- Mg2TeH2 (I4/mmm): PBEsol+SOC density of states within about 0.2 eV of the Fermi energy 0.129 states/eV per atom
- α-Hf: DFT-r2SCAN ΔEf 0.00 eV per atom
- Sc7P3 (P63mc): DFT-r2SCAN magnetization 0.065 T, spin polarization ratio at the Fermi level -28 %
- SrCa3Pu2N6 (C2/m): DFT-r2SCAN Pu magnetic moment 2.90 μB